First-principles data

Ba12Pd6Bi (space group Im-3)
functional: DFT (r2SCAN)
volume per atom: 39 Å³/atom